Computed values

According to the learned potential PET-OMATPES (at r2SCAN's structures), gadolinium zirconate (Fd-3m) has a ML-potential formation energy E_form of -3.828 eV per atom, a MLIP energy relative to the mixture or to the other trial of 18 meV per atom and a residual pressure from a machine-learned potential at the DFT-optimized cell of -0.1 GPa.